Simulation summary

tetragonal GeO2, interstitial Li | hybrid DFT (HSE06) | charge-state transition level (0/+) referenced to the VBM 3.74 eV | charge-state transition level (0/+) under the CBM 0.02 eV
RbBaScSi3O9 (space group P2_1/c, #14), Sr incorporated on the Rb sublattice | r²SCAN with HSE06 band edges (remark: further charges may be stable) | charge-state transition level (0/+) referenced to the VBM 5.33 eV | charge-state transition level (0/+) under the CBM 1.17 eV
CsSbPo2 (space group P2_1/c, #14), interstitial H | DD-RSH-CAM | charge-state transition level (-/+) referenced to the VBM 0.55 eV | charge-state transition level (-/+) under the CBM 0.29 eV
InAl7N8 (space group Cm), Si on Al's site, site 4b at 0.25 0.25 0.5 | hybrid DFT (HSE06) | charge-state transition level (0/+) referenced to the VBM 4.50 eV | charge-state transition level (0/+) under the CBM 0.06 eV
ZrS2 (space group R-3m, #166), missing Zr atom | r²SCAN+rVV10 with HSE06 band edges (remark: further charges may be stable) | charge-state transition level (2-/0) referenced to the VBM 1.15 eV | charge-state transition level (2-/0) under the CBM 0.48 eV | charge-state transition level (4-/2-) referenced to the VBM 1.43 eV | charge-state transition level (4-/2-) under the CBM 0.20 eV
InGaZnO4 (space group P2/m), Li on Zn's site, an ordered alloy | DFT (r2SCAN) | charge-state transition level (-/0) referenced to the VBM 0.10 eV
O66.67Hf16.67Si16.67 glass, C incorporated on the Si site, mean over sites | hybrid DFT (HSE06) (remark: this method failed its lab check; a learned potential made the glass) | charge-state transition level (2-/0) referenced to the VBM 4.51 eV | charge-state transition level (2-/0) under the CBM 1.43 eV
ordered ZnTe0.5Se0.5 (space group I-42d, #122), Li incorporated on the Zn sublattice | hybrid DFT (HSE06) | charge-state transition level (-/0) referenced to the VBM 0.06 eV | charge-state transition level (-/0) under the CBM 2.23 eV
HfS2 (space group R-3m, #166), interstitial H | r²SCAN+rVV10 with HSE06 band edges (remark: further charges may be stable) | charge-state transition level (-/+) referenced to the VBM 1.79 eV | charge-state transition level (-/+) under the CBM 0.03 eV
ordered MgTe0.5Se0.5 (space group P3m1, #156), missing Se atom | DD-RSH-CAM | charge-state transition level (0/2+) referenced to the VBM 1.98 eV | charge-state transition level (0/2+) under the CBM 1.40 eV | charge-state transition level (-/0) referenced to the VBM 3.20 eV | charge-state transition level (-/0) under the CBM 0.18 eV
cubic BN, complex of O incorporated on the N sublattice and C incorporated on the B sublattice | DFT (r2SCAN) | charge-state transition level (+/2+) referenced to the VBM 1.24 eV | charge-state transition level (0/+) referenced to the VBM 3.66 eV | charge-state transition level (-/0) referenced to the VBM 4.91 eV
K2Ca6Si4O15 (space group P2/c, #13), Li incorporated on the Ca sublattice, site 2e at 0 0.7 0.25 | hybrid DFT (HSE06) (remark: further charges may be stable) | charge-state transition level (-/0) referenced to the VBM 0.66 eV | charge-state transition level (-/0) under the CBM 6.00 eV
LaBiCu2O2Se2 (space group P4mm), Bi vacancy | hybrid DFT (HSE06) | charge-state transition level (-/0) referenced to the VBM 0.01 eV | charge-state transition level (-/0) under the CBM 1.00 eV | charge-state transition level (2-/-) referenced to the VBM 0.04 eV | charge-state transition level (2-/-) under the CBM 0.97 eV | charge-state transition level (3-/2-) referenced to the VBM 0.09 eV | charge-state transition level (3-/2-) under the CBM 0.92 eV
HfZrO4 (space group Pc), W on Hf's site next to interstitial H, an ordered alloy | hybrid DFT (HSE06) | charge-state transition level (-/0) referenced to the VBM 4.13 eV | charge-state transition level (-/0) under the CBM 1.46 eV | charge-state transition level (2-/-) referenced to the VBM 4.61 eV | charge-state transition level (2-/-) under the CBM 0.97 eV
Ba2TiSi2O8 (space group P4bm), interstitial O | hybrid DFT (HSE06) | charge-state transition level (0/2+) referenced to the VBM 1.58 eV | charge-state transition level (0/2+) under the CBM 4.27 eV | charge-state transition level (2-/0) referenced to the VBM 3.45 eV | charge-state transition level (2-/0) under the CBM 2.40 eV
Rb2Cd(SeO3)2 (space group R-3m), In on Cd's site | DD-RSH-CAM | charge-state transition level (-/+) referenced to the VBM 5.21 eV | charge-state transition level (-/+) under the CBM 2.29 eV